Within LDA, Sr2PtZn (space group P4/mmm, #123) (remark: doubtful) is found to have a mean Fermi velocity of 5.196 10⁵ m/s. Y5ZnBi2 (space group Pnma) was studied in r2SCAN+rVV10, where its electrons per atom (filled shells, Bi 6p) equals 3.8 and its band centre from the Fermi level (filled shells, Bi 6p) equals -3.00 eV. Sn4SbSe3 (space group I4/mmm, #139) was studied in r2SCAN+rVV10, where its width of hyperbolic range equals 0.00 eV and its mean interband ε2 from 800 to 2500 nm equals 40. Within r2SCAN+rVV10, Nb2B3(111) with a ZrTe2(0001) overlayer, coincidence cell 2 is found to have a work of separation of 0.965 J/m², a shortest distance across of 2.36 Å and a contact potential of 0.651 eV. Within r2SCAN with HSE06 band edges, N on S's site in SrS2 (space group I4/mcm) is found to have an emission width at 300 K (electron capture at charge 0) of 0.47 eV. Within r2SCAN+U+rVV10, V3SeI7 (space group P1, #1) is found to have a net magnetic moment of 0.5 μB/atom. Cu2GaAlS4 (space group I-4) was studied in r²SCAN, where its electron mass (in the ab plane) equals 0.24 m_e and its electron mass (along c) equals 0.24 m_e. SnHg2STe2 (space group P3m1) was studied in vdW-DF-cx, where its formation energy equals -0.2 eV/atom. CsKNa2Te2 (space group P4mm, #99) was studied in r²SCAN (remark: without LO-TO splitting), where its highest zone-center phonon frequency equals 178 cm-1. L10 CoPd was studied in r²SCAN, where its resistivity times mean free path along worst axis equals 8.62 ×10⁻¹⁶ Ω m² and its spin polarisation of current equals 36 %. Within r2SCAN with HSE06 band edges, the Sc vacancy (V_Sc) in 2H-CuScO2 (space group P6_3/mmc, #194) (remark: further charges may be stable) is found to have an emission width at 300 K (electron capture at charge -2) of 0.48 eV. Within r²SCAN, Cd2Mn2SSe3 (space group P1) (+2.4% uniaxial strain along [001]) is found to have a mean electron effective mass of 0.20 m_e. C15H13ClN2S (space group P-1, #2) was studied in r2SCAN+rVV10, where its electrons per atom (filled shells, S 3p) equals 4.0, its band centre from the valence band top (filled shells, S 3p) equals -2.82 eV, its electrons per atom (filled shells, Cl 3p) equals 5.1 and its band centre from the valence band top (filled shells, Cl 3p) equals -3.65 eV. Within GFN1-xTB (tight binding), In3PAs2 (space group Imm2) (+0.8% biaxial strain in the (001) plane) is found to have a volume of 28 Å³/atom. TiTcGa (space group I4mm) was studied in r²SCAN, where its energy above hull equals 0.0 meV/atom, its cohesive energy equals 5.18 eV/atom and its density equals 8.05 g/cm³. Within r²SCAN, ScPdAuSn (space group F-43m) is found to have a volume of 18 Å³/atom. P at the S position (P_S) in Zn2Al2S5 (space group P2_1, #4) was studied in r2SCAN, against HSE06's band edges, where its defect's donor level, below the conduction-band bottom equals 3.69 eV, its defect's acceptor level, above the valence-band top equals 1.93 eV, its defect's deepest level, from the nearer band edge equals 1.93 eV, its peak energy of the acceptor's emission equals 1.77 eV and its defect's classical barrier to capture equals 1.38 eV. SrAu6Ge2 (space group C2/m, #12) was studied in r²SCAN, where its plasma frequency equals 4.69 eV, its rms Fermi velocity equals 7.82 ×10⁵ m/s, its resistivity times mean free path equals 18.4 ×10⁻¹⁶ Ω m², its lowest plasma frequency equals 4.17 eV, its highest plasma frequency equals 5.20 eV and its resistivity times mean free path along best axis equals 15.7 ×10⁻¹⁶ Ω m². Within r²SCAN, the (221) surface of ZrNi2RuBe2 (space group Cmmm) (no spin) is found to have a work function of 4.3 eV. Within r²SCAN, ScZr2NiCu2In3 (space group Amm2, #38) is found to have a shear modulus of 57.6 GPa, a Young's modulus of 148 GPa, a Poisson ratio of 0.29, a density of 7.72 g/cm³, a hydrostatic bulk modulus of 116 GPa and a universal anisotropy index of 2.4. Within r²SCAN, EuAg2Zn3 (space group P6/mmm) is found to have a field gradient Vzz (Zn) of 3.39 ×10²¹ V/m², a field gradient's asymmetry (Zn) of 0.99, a quadrupole coupling size (Zn) of 10.0 MHz and a highest NQR line (Zn) of 2.65 MHz. MoO3 (space group Cmcm, #63) was studied in r2SCAN+rVV10, where its percent change of axes for 1 percent of volume (a) equals 0.04, its percent change of axes for 1 percent of volume (b) equals 0.96 and its percent change of axes for 1 percent of volume (c) equals 0.00. skippenite (Bi2Se2Te) (ε_[0001] = +1.2%, uniaxial) was studied in HSE06+D3, where its lattice constant a equals 4.210 Å, its lattice constant c equals 30.48 Å, its density equals 7.490 g/cm³, its mean distance to the nearest neighbour equals 2.928 Å, its shortest distance from Bi to its first shell of neighbours equals 2.854 Å and its longest distance from Bi to its first shell of neighbours equals 3.224 Å. In experiments on unstrained Bi2Se2Te (skippenite, R-3m), a = 4.183, c = 29.12 Å and the density is 7.94 g/cm³ (calculated from X-ray cell). Within r2SCAN+rVV10, BrF5 (space group Cmc2_1, #36) is found to have a mean electron effective mass of 3.20 m_e.